Calculated properties

compound  space group  functional  result
YMnGa6  P4/mmm  DFT-r2SCAN  Y 4d PDOS at EF (states/eV/Y atom) 0.25; Mn 3d PDOS at EF (states/eV/Mn atom) 0.38; Ga 4s PDOS at EF (states/eV/Ga atom) 0.030; Ga 4p PDOS at EF (states/eV/Ga atom) 0.14
Ca-Zn-Al compound Ca2Zn16Al  R3m  DFT-r2SCAN  Ca 3d PDOS at EF (states/eV/Ca atom) 0.49; Zn 3d PDOS at EF (states/eV/Zn atom) 0.006; Al 3p PDOS at EF (states/eV/Al atom) 0.35
MgFeRhIr  F-43m  DFT-r2SCAN  Fe 3d PDOS at EF (states/eV/Fe atom) 0.21; Rh 4d PDOS at EF (states/eV/Rh atom) 0.41; Ir 5d PDOS at EF (states/eV/Ir atom) 0.45
La-Al-Sn compound La6Al2Sn  Immm  DFT-r2SCAN  La 5d PDOS at EF (states/eV/La atom) 0.97; La 4f PDOS at EF (states/eV/La atom) 0.085; Al 3p PDOS at EF (states/eV/Al atom) 0.41; Sn 5s PDOS at EF (states/eV/Sn atom) 0.020; Sn 5p PDOS at EF (states/eV/Sn atom) 0.23
LaRhAl4Si2 (lanthanum rhodium aluminum silicide)  P4/mmm  DFT-r2SCAN  La 5d PDOS at EF (states/eV/La atom) 0.37; La 4f PDOS at EF (states/eV/La atom) 0.19; Rh 4d PDOS at EF (states/eV/Rh atom) 0.079; Al 3p PDOS at EF (states/eV/Al atom) 0.23; Si 3p PDOS at EF (states/eV/Si atom) 0.20
Au4Ga3Sb3 (gold gallium antimonide)  P3m1  DFT-r2SCAN  Au 5d PDOS at EF (states/eV/Au atom) 0.11; Ga 4s PDOS at EF (states/eV/Ga atom) 0.13; Ga 4p PDOS at EF (states/eV/Ga atom) 0.24; Sb 5s PDOS at EF (states/eV/Sb atom) 0.052; Sb 5p PDOS at EF (states/eV/Sb atom) 0.47
La2AgAu3Ge4 (lanthanum silver gold germanide)  P-4m2  DFT-r2SCAN  La 5d PDOS at EF (states/eV/La atom) 0.43; La 4f PDOS at EF (states/eV/La atom) 0.087; Ag 4d PDOS at EF (states/eV/Ag atom) 0.070; Au 5d PDOS at EF (states/eV/Au atom) 0.095; Ge 4s PDOS at EF (states/eV/Ge atom) 0.030; Ge 4p PDOS at EF (states/eV/Ge atom) 0.29
Ca-Zn-Ga compound Ca2Zn2Ga  C2/c  DFT-r2SCAN  Ca 3d PDOS at EF (states/eV/Ca atom) 0.37; Zn 3d PDOS at EF (states/eV/Zn atom) 0.006; Ga 4s PDOS at EF (states/eV/Ga atom) 0.026; Ga 4p PDOS at EF (states/eV/Ga atom) 0.36